DFT results

At the r2SCAN meta-GGA level, Cu2BeSnSe4 (I-4) (at 600 K) shows a percentage ratio of third-order to harmonic forces under classical thermal sampling of 30, a four-phonon percentage of the total scattering rate of heat-carrying phonons of 23 and a percentage contribution of tunneling to thermal conductivity of 6.
According to r2SCAN+rVV10, CrSBr (Pmmn) (at 300 K) has a percentage ratio of third-order to harmonic forces under classical thermal sampling of 16, a four-phonon percentage of the total scattering rate of heat-carrying phonons of 10 and a percentage contribution of tunneling to thermal conductivity of 1.
At the r2SCAN+rVV10 level, 3R-MoTe2 (R3m) (at 600 K) shows a percentage ratio of third-order to harmonic forces under classical thermal sampling of 19, a four-phonon percentage of the total scattering rate of heat-carrying phonons of 6 and a percentage contribution of tunneling to thermal conductivity of 0.00.
According to r2SCAN meta-GGA, monoclinic FeTh₂S₅ (#15) (calculated at 600 K) has a percentage ratio of third-order to harmonic forces under classical thermal sampling of 23, a four-phonon percentage of the total scattering rate of heat-carrying phonons of 9 and a percentage contribution of tunneling to thermal conductivity of 27.
According to r2SCAN meta-GGA, Ba2SrB6O12 (R-3c) (at 300 K) has a percentage ratio of third-order to harmonic forces under classical thermal sampling of 13.
According to r2SCAN meta-GGA, beta-lithium metatitanate (calculated at 300 K) has a percentage ratio of third-order to harmonic forces under classical thermal sampling of 15 and a four-phonon percentage of the total scattering rate of heat-carrying phonons of 22.
At the r2SCAN+rVV10 level, hexagonal PrBr₃ (praseodymium bromide) (#176) (calculated at 600 K) shows a percentage ratio of third-order to harmonic forces under classical thermal sampling of 25, a four-phonon percentage of the total scattering rate of heat-carrying phonons of 11 and a percentage contribution of tunneling to thermal conductivity of 23.
According to r2SCAN+U, monoclinic LiNi₂P₃O₁₀ (#11) (calculated at 600 K) has a percentage ratio of third-order to harmonic forces under classical thermal sampling of 18, a four-phonon percentage of the total scattering rate of heat-carrying phonons of 18 and a percentage contribution of tunneling to thermal conductivity of 25.
According to r2SCAN+rVV10, monoclinic LiBa₂GaS₄ (#11) (calculated at 300 K) has a percentage ratio of third-order to harmonic forces under classical thermal sampling of 21, a four-phonon percentage of the total scattering rate of heat-carrying phonons of 28 and a percentage contribution of tunneling to thermal conductivity of 18.
At the r2SCAN meta-GGA level, triclinic Tb₂Cu(SO₄)₂(TeO₃)₂ (#2) (calculated at 600 K) shows a percentage ratio of third-order to harmonic forces under classical thermal sampling of 19, a four-phonon percentage of the total scattering rate of heat-carrying phonons of 25 and a percentage contribution of tunneling to thermal conductivity of 33.
At the r2SCAN meta-GGA level, rorisite (calcium fluorochloride) (#129) (calculated at 600 K) shows a percentage ratio of third-order to harmonic forces under classical thermal sampling of 23, a four-phonon percentage of the total scattering rate of heat-carrying phonons of 22 and a percentage contribution of tunneling to thermal conductivity of 19.
According to r2SCAN+U, monoclinic BaCo₂Si₂O₇ (#15) (calculated at 300 K) has a percentage ratio of third-order to harmonic forces under classical thermal sampling of 15, a four-phonon percentage of the total scattering rate of heat-carrying phonons of 16 and a percentage contribution of tunneling to thermal conductivity of 26.
According to r2SCAN+U, CoAl3O6 (R3) (at 600 K) has a percentage ratio of third-order to harmonic forces under classical thermal sampling of 16, a four-phonon percentage of the total scattering rate of heat-carrying phonons of 5 and a percentage contribution of tunneling to thermal conductivity of 5.
According to r2SCAN meta-GGA, rhombohedral YWN₃ (#161) (calculated at 600 K) has a percentage ratio of third-order to harmonic forces under classical thermal sampling of 20, a four-phonon percentage of the total scattering rate of heat-carrying phonons of 8 and a percentage contribution of tunneling to thermal conductivity of 17.
According to r2SCAN meta-GGA, Fe3Al2Si4 (Cmcm) (at 300 K) has a percentage ratio of third-order to harmonic forces under classical thermal sampling of 13, a four-phonon percentage of the total scattering rate of heat-carrying phonons of 4 and a percentage contribution of tunneling to thermal conductivity of 5.
At the r2SCAN meta-GGA level, tetragonal lanthanum oxyfluoride (#129) (calculated at 300 K) shows a percentage ratio of third-order to harmonic forces under classical thermal sampling of 14, a four-phonon percentage of the total scattering rate of heat-carrying phonons of 7 and a percentage contribution of tunneling to thermal conductivity of 3.
According to r2SCAN meta-GGA, rhombohedral NaSr₃SbO₆ (#167) (calculated at 600 K) has a percentage ratio of third-order to harmonic forces under classical thermal sampling of 23, a four-phonon percentage of the total scattering rate of heat-carrying phonons of 11 and a percentage contribution of tunneling to thermal conductivity of 19.
At the r2SCAN meta-GGA level, monoclinic Sr₂YbTaO₆ (#14) (calculated at 300 K) shows a percentage ratio of third-order to harmonic forces under classical thermal sampling of 16, a four-phonon percentage of the total scattering rate of heat-carrying phonons of 8 and a percentage contribution of tunneling to thermal conductivity of 13.
According to r2SCAN+U, monoclinic Cu₂FeF₆ (#14) (calculated at 300 K) has a percentage ratio of third-order to harmonic forces under classical thermal sampling of 25, a four-phonon percentage of the total scattering rate of heat-carrying phonons of 10 and a percentage contribution of tunneling to thermal conductivity of 15.
At the r2SCAN+rVV10 level, tetragonal AgAlSiSe₄ (#82) (calculated at 300 K) shows a percentage ratio of third-order to harmonic forces under classical thermal sampling of 18, a four-phonon percentage of the total scattering rate of heat-carrying phonons of 14 and a percentage contribution of tunneling to thermal conductivity of 4.
At the r2SCAN+rVV10 level, trigonal Gd₂TeS₂ (#164) (calculated at 600 K) shows a percentage ratio of third-order to harmonic forces under classical thermal sampling of 27, a four-phonon percentage of the total scattering rate of heat-carrying phonons of 16 and a percentage contribution of tunneling to thermal conductivity of 6.
According to r2SCAN+U, FeGaRuO6 (P-31c) (at 600 K) has a percentage ratio of third-order to harmonic forces under classical thermal sampling of 22, a four-phonon percentage of the total scattering rate of heat-carrying phonons of 9 and a percentage contribution of tunneling to thermal conductivity of 21.
According to r2SCAN meta-GGA, monoclinic SrAgScSe₃ (#11) (calculated at 300 K) has a percentage ratio of third-order to harmonic forces under classical thermal sampling of 21, a four-phonon percentage of the total scattering rate of heat-carrying phonons of 13 and a percentage contribution of tunneling to thermal conductivity of 17.
At the r2SCAN+rVV10 level, monoclinic LaAgSnSe₃ (#11) (calculated at 300 K) shows a percentage ratio of third-order to harmonic forces under classical thermal sampling of 23, a four-phonon percentage of the total scattering rate of heat-carrying phonons of 12 and a percentage contribution of tunneling to thermal conductivity of 29.
According to r2SCAN+rVV10, tetragonal In₂GeSe (#122) (calculated at 300 K) has a percentage ratio of third-order to harmonic forces under classical thermal sampling of 20, a four-phonon percentage of the total scattering rate of heat-carrying phonons of 18 and a percentage contribution of tunneling to thermal conductivity of 2.
According to r2SCAN meta-GGA, tetragonal CdBeSe₂ (#122) (calculated at 300 K) has a percentage ratio of third-order to harmonic forces under classical thermal sampling of 20, a four-phonon percentage of the total scattering rate of heat-carrying phonons of 11 and a percentage contribution of tunneling to thermal conductivity of 2.